Calculated properties

| formula | space group | case | functional | remark | result |
|---|---|---|---|---|---|
| Hf₄C₂PS | P6̄m2 | - | DFT (r2SCAN) | - | Bader partial charge averaged over Hf sites 1.88 e; Bader partial charge averaged over C sites -2.24 e; Bader partial charge averaged over P sites -1.62 e; Bader partial charge averaged over S sites -1.43 e |
| tetragonal PdHg(110) deposited on rhombohedral Sb₂Te₂Se(0001) | - | - | r2SCAN+rVV10 | this method failed a lab check: work of separation | work of separation W_sep 0.81 J m-2 |
| TiNi₈ | I4/mmm | (100) slab, 7.4 Å film | DFT (r2SCAN) | - | surface energy σ 2.64 J m-2 |
| C12H8N4NiO2 | P21/c | - | r2SCAN+rVV10 | - | electric field gradient V_zz at Ni 3.26 ×10²¹ V/m²; electric field gradient asymmetry η at the nickel nucleus 0.74; absolute value of eQV_zz/h at the nickel nucleus 12.8 MHz; highest zero-field quadrupole resonance frequency of the Ni nuclei 6.94 MHz; electric field gradient V_zz at O 11.3 ×10²¹ V/m²; electric field gradient asymmetry η at the oxygen nucleus 0.80 |
| SrCaTeSe | R3m | N on Se's site, in the growth that favours it most | r2SCAN+rVV10 with HSE06 band edges | further charges may be stable | formation energy at the VBM for charge state +1 2.71 eV; formation energy at the VBM for charge state 0 2.25 eV; formation energy at the VBM for charge state -1 2.95 eV |
| RbCuHfSe2S | Cmcm | at 300 K | DFT (r2SCAN) | - | lattice thermal conductivity along the a axis 2.9 W m-1 K-1; lattice thermal conductivity along [010] 0.56 W m-1 K-1; LTC along the c-axis 2.7 W m-1 K-1 |
| Rh₄SnGe₃ | Pm | - | DFT (r2SCAN) | - | occupation n_4d per Rh atom 8.4; Rh 4d-band center vs. E_F (occupied states) -2.59 eV; occupation n_5s per Sn atom 1.3; Sn 5s-band center vs. E_F (occupied states) -7.74 eV; occupation n_5p per Sn atom 2.4; Sn 5p-band center vs. E_F (occupied states) -3.51 eV |
| monolayer InSe on Fe(110) | - | - | r2SCAN+rVV10 | the sheet didn't stay whole | rigid work of separation 2.06 J m-2; vertical separation d_z at the interface 2.18 Å; WF of the contact 5.09 eV; vacuum level (VL) shift due to the added sheet -0.222 eV |